Computed values

PdAu2In [F-43m] was studied in DFT-PBEsol, where its volume of the conventional unit cell equals 273.8 Å³ and its number of atoms in the cell equals 16.

monoclinic ordered PbSi1.5Ge1.5 [#8] was studied in DFT-r2SCAN, where its volume of the unit cell (16 atoms) equals 410.0 Å³ and its volume per atom equals 25.63 Å³.

Within DFT-r2SCAN, monoclinic Pt3Pd2Ga [#12] is found to have a unit-cell volume of 359.5 Å³ and a number of formula units Z of 4.

Within r2SCAN+D3(BJ), HfTaTeSSe2 [C2/m] is found to have a cell volume of 588.9 Å³ and a number of atoms in the cell of 24.

Within DFT-r2SCAN, monoclinic Bi2Zr4O11 [#15] is found to have a volume of the conventional unit cell (Z = 4) of 1024 Å³.

tetragonal TaSbSe5 [#107] was studied in DFT-PBE, where its volume of the unit cell (Z = 2) equals 676.4 Å³.

Within rigid-ion Morse (force field), monoclinic Li2ZnSiO4 (lithium zinc silicate) [#12] is found to have a conventional cell volume (16 atoms) of 133.7 Å³.

cubic Fr2YInBr6 [#225] was studied in r2SCAN+rVV10, where its cell volume V (Z = 4) equals 1614 Å³.

Within DFT (LDA), orthorhombic Pb2ZnSe2Te [#71] is found to have a conventional cell volume of 312.0 Å³ and a number of formula units Z of 2.

monoclinic Sn2HfF8 [#12] was studied in rVV10, where its conventional cell volume (Z = 2) equals 376.2 Å³.

Within DFT-r2SCAN, orthorhombic Be4Se3S [#38] is found to have a cell volume V of 275.9 Å³, a number of formula units Z of 2 and a volume per atom of 17.24 Å³.

trigonal Ba2ZnCoO2Te2 [#156] was studied in r2SCAN+rVV10, where its cell volume V (Z = 1) equals 200.4 Å³.

Within MACE-MPA-0 (machine-learned potential), Ba3La4O9 [R3] is found to have a unit cell volume (hexagonal axes) of 965.9 Å³, a number of atoms in the cell of 48 and a volume per atom of 20.12 Å³.

Within DFT-PBEsol, trigonal Pb2I3Br [#164] is found to have a unit-cell volume of 204.5 Å³ and a number of formula units Z of 1.

Within rSCAN, orthorhombic KGaH2 [#63] is found to have a unit cell volume (16 atoms) of 288.7 Å³ and a volume per atom of 18.04 Å³.

Ra4Nb6O13 [I4mm] was studied in DFT-r2SCAN, where its unit-cell volume (Z = 2) equals 676.7 Å³.